First-principles data

compound & space group & system & method & result & measured \\
\hline
ZrSiTe & P4/nmm & - & HSE06 & calculated energy gap 0.0 eV & - \\
Sr5Cr4O9 & I-4m2 & - & r2SCAN & maximum magnetic moment on an individual atom 2.75 μB; saturation magnetic polarisation J_s 0.00 T; FM stabilisation energy against the most favourable competing order -285 meV per magnetic atom & - \\
monoclinic TlAg₂CuTe₂ & C2/m, #12 & - & r²SCAN+rVV10 & E_f -0.1 eV/atom & - \\
tetragonal Sc₂GaC₂ & I4/mmm, #139 & - & PBEsol & min. optical phonon freq. at Γ (imag. as negative) 132.9 1/cm & - \\
tetragonal SrAu₄In₂ & I4/mmm, #139 & - & r2SCAN & mean atomic volume 22 Å³ per atom & - \\
monoclinic Li₂FeSiO₄ & P2/c, #13 & - & r²SCAN+U & magnetic moment per atom 0.0 μB per atom & - \\
tetragonal CsNbPt & P4/nmm, #129 & - & r2SCAN & magnetic moment per atom 0.0 μB per atom & - \\
tetragonal CuCl & P4₂/ncm, #138 & 2D sheet, 4 layers & PBE+D3(BJ) & cleavage energy 0.3 J/m2 & - \\
rhombohedral BaHf₄Se₈ & R3̄m, #166 & - & r2SCAN & root-mean-square Fermi speed ⟨v_F²⟩^(1/2) 5.22 10⁵ m/s; intermediate plasma frequency ω_p normalized to the smallest ω_p 4.9 & - \\
cubic BaPdIn & P2₁3, #198 & - & linear response in PBEsol & total EPC strength 0.49 & - \\
hexagonal Ba₃BPO₃ & P6₃/mmc, #194 & +2% biaxial strain in the (0001) plane, other dimensions held & r2SCAN & ε_s 17 & - \\
tetragonal Sr₂MnRuO₆ & I4/mmm, #139 & - & r2SCAN & maximum magnetic moment on an individual atom 3.09 μB; saturation magnetic polarisation J_s 0.00 T; absolute DOS spin polarization at E_F 0.0 %; FM stabilisation energy against the most favourable competing order -49 meV per magnetic atom & - \\
trigonal GaBP₂ & P3m1, #156 & at 1.5 GPa & HSE06@PBE & calculated energy gap 1.0 eV & - \\
orthorhombic NaGaTi₂O₆ & Pmm2, #25 & - & r2SCAN & theoretical density 3.71 g/cm³; formation energy ΔE_cp relative to the most competing phases 53 meV/atom; E_coh 5.82 eV/atom & - \\
triclinic Sb(SO₄)Cl & P1̄, #2 & - & r²SCAN+rVV10 & mean atomic volume 16 Å³ per atom & - \\
CsCl-type SmRh & - & no spin & PBE & E_f -0.7 eV/atom & - \\
CuAu-ordered GaAlAs2 & P-4m2 & +1% uniaxial strain along [001] & GFN1-xTB (tight binding) & min. optical phonon freq. at Γ (imag. as negative) 57.32 1/cm & - \\
monoclinic CuFeO(PO₄) & C2/c, #15 & - & r2SCAN & maximum altermagnetic spin splitting 0.33 eV; avg. altermagnetic splitting ΔE_avg 0.067 eV; energy of the lowest non-altermagnetic order relative to the lowest altermagnetic order 22.4 meV per magnetic atom & - \\
rhombohedral NaBiO₃ & R3c, #161 & neutral point defect v_O, O-rich & r2SCAN & defect formation energy 1.1 eV & - \\
cubic CsAu & Pm3̄m, #221 & - & LDA & Poisson's ratio ν_H in the Hill approximation 0.311; longitudinal sound velocity v_l (polycrystalline) 2.019 km s⁻¹; transverse acoustic velocity v_T in polycrystalline form 1.058 km s⁻¹; Debye temperature from elastic wave velocities 109.5 K & Debye temperature 72 K (CsCl type, from Moessbauer data, at 1 bar, Au-197 Moessbauer) \\
rhombohedral KNi₂S₃ & R3̄m, #166 & - & r2SCAN & mean atomic volume 23 Å³ per atom & - \\
hexagonal BaHgZn & P6₃/mmc, #194 & no spin & r2SCAN & theoretical density 7.39 g/cm³; E_coh 1.73 eV/atom; density of states at the Fermi level 0.662 per eV per atom & - \\
orthorhombic LiBaLuSe₃ & Cmcm, #63 & - & r²SCAN+rVV10 & E_f -2.1 eV/atom & - \\
tetragonal WGe₂ & I4/mmm, #139 & - & r2SCAN & mean atomic volume 15 Å³ per atom & - \\